DFT results

Crystal; Symmetry; Theory; Result
monoclinic Li3LuAt6; C2; r²SCAN+rVV10; volume of the unit cell (Z = 2) 745.2 Å³
monoclinic methylammonium hexafluorosilicate; C2/c; PET-OMat-S+D3(BJ) (machine-learned potential); "volume of the unit cell 855.8 Å³; number of formula units Z 4; volume per atom 9.303 Å³"
RbIrS2; R3m; DFT-r2SCAN; "volume of the unit cell (hexagonal axes, 12 atoms) 255.6 Å³; volume per atom 21.30 Å³"
monoclinic PtTa2S4Se2; C2/m; HSE06+D3(BJ); "volume of the unit cell 339.3 Å³; number of atoms in the cell 18; volume per atom 18.85 Å³"
tetragonal strontium lanthanum gallate; I4mm; SevenNet-l3i5 (machine-learned potential); volume of the unit cell (Z = 2) 191.4 Å³
hexagonal La2TeSeH2; P-6m2; DFT-PBEsol; "volume of the unit cell 123.0 Å³; number of atoms in the cell 6"
V2Nb2O7; C2/m; DFT-r2SCAN; volume of the unit cell (22 atoms) 300.5 Å³
rhombohedral Na2HfWO6; R-3; DFT-r2SCAN; "volume of the unit cell (hexagonal axes) 359.1 Å³; number of formula units Z 3; volume per atom 11.97 Å³"
monoclinic LuSc3Ge4; Cm; PET-OMat-S (machine-learned potential); "volume of the unit cell 318.6 Å³; number of atoms in the cell 16"
monoclinic Ag5SbPON; P21; r²SCAN+rVV10; "volume of the unit cell 1234 Å³; number of atoms in the cell 72"
K2AgInF6; R-3; DFT-r2SCAN; "volume of the unit cell (hexagonal axes, Z = 3) 499.8 Å³; volume per atom 16.66 Å³"
rhombohedral CoRh3S8; R-3; DFT-r2SCAN; "volume of the unit cell (hexagonal axes, Z = 3) 555.1 Å³; volume per atom 15.42 Å³"